* GaAg3 (Pm-3m): r²SCAN conventional cell volume 67.69 Å³, number of formula units Z 1, volume per atom 16.92 Å³
* Hg5Se2Te3 (I-4m2): Stillinger-Weber (force field) volume of the conventional unit cell 627.9 Å³, number of formula units Z 2
* Hf2ZrNi4Sb4 (I-42m): PET-OMat-S (machine-learned potential) unit cell volume 444.5 Å³, number of atoms in the cell 22, volume per atom 20.21 Å³
* tetragonal Au$_{4}$Ti (I4/m): r²SCAN unit cell volume (Z = 2) 169.9 Å³
* monoclinic IrCa$_{3}$C$_{4}$ (C2/m): r²SCAN unit cell volume 258.2 Å³, number of atoms in the cell 16
* rhombohedral Sc$_{2}$MgSiO$_{6}$ (R$\bar{3}$): SCAN+rVV10 volume of the unit cell (hexagonal axes, 30 atoms) 291.9 Å³, volume per atom 9.729 Å³
* monoclinic C$_{10}$H$_{4}$P$_{2}$S$_{2}$ (P2$_{1}$/c): HSE06+D3(BJ) unit cell volume (36 atoms) 412.2 Å³, volume per atom 11.45 Å³
* tetragonal NbHfC$_{2}$ (P4/mmm): r²SCAN cell volume (Z = 1) 47.17 Å³